[r²SCAN+U] LiYVO4 [Pnma]: unit-cell volume (Z = 4) = 358.4 Å³
[r2SCAN] Co3Cu2Fe3 [Cmmm]: unit cell volume = 182.5 Å³, number of formula units Z = 2
[PBEsol] Co3Mn [P4/mmm]: unit cell volume (Z = 2) = 87.31 Å³
[GFN1-xTB (tight binding)] wurtzite GaN [P63mc]: volume of the unit cell (4 atoms) = 51.84 Å³
[HSE06] CaPbSSe [R3m]: volume of the unit cell (hexagonal axes) = 317.7 Å³, number of atoms in the cell = 12
[PBEsol] As5GaIn4 [I-4]: volume of the unit cell = 540.8 Å³, number of atoms in the cell = 20
[r2SCAN] AlCa6O2Pb [Fm-3m]: unit-cell volume = 900.2 Å³, number of atoms in the cell = 40
[r2SCAN] W31In [Fm-3m]: volume of the unit cell = 2049 Å³, number of formula units Z = 4, volume per atom = 16.01 Å³
[r²SCAN+rVV10] GaPtZn [Pnma]: unit cell volume (12 atoms) = 180.1 Å³, volume per atom = 15.01 Å³
[r2SCAN] AlAuC2V4 [P-6m2]: unit cell volume (Z = 1) = 96.90 Å³
[MACE-MPA-0 (machine-learned potential)] N5Nb3Zr2 [R-3m]: unit cell volume (hexagonal axes) = 344.5 Å³, number of formula units Z = 3
[r2SCAN] Hf3Sc [P6_3/mmc]: unit cell volume (8 atoms) = 180.3 Å³, volume per atom = 22.54 Å³
[r2SCAN] Au7PPd2 [P-6m2]: unit cell volume (10 atoms) = 168.8 Å³
[r2SCAN] Ge2In6Pt [P-62m]: cell volume = 203.4 Å³, number of atoms in the cell = 9
[LDA] SnO [Pmn21]: volume of the unit cell (Z = 2) = 70.89 Å³
[r2SCAN] alpha-NaO2V: unit cell volume (hexagonal axes, Z = 3) = 123.7 Å³
[r2SCAN] Sr2InTaO6 [C2]: unit cell volume (40 atoms) = 540.8 Å³
[PBEsol] AlIn3P4 [P-43m]: conventional cell volume = 194.9 Å³, number of formula units Z = 1
[r²SCAN+U] Ca4Mn4O11 [P2_1]: cell volume (38 atoms) = 423.7 Å³, volume per atom = 11.15 Å³
[r²SCAN+D3(BJ)] PtS4Ti [P-3m1]: unit cell volume = 229.3 Å³, number of formula units Z = 2
[r²SCANh] Cu3LuO3 [Im-3]: volume of the conventional unit cell = 705.0 Å³, number of formula units Z = 8
[PW91] HfPPtZr [P2_1/m]: cell volume = 146.2 Å³, number of atoms in the cell = 8
[optB88-vdW] Cl6NiPb [R-3]: unit cell volume (hexagonal axes) = 581.1 Å³, number of formula units Z = 3
[r²SCAN+rVV10] Br7CsSb2 [Fmm2]: conventional cell volume (Z = 4) = 1448 Å³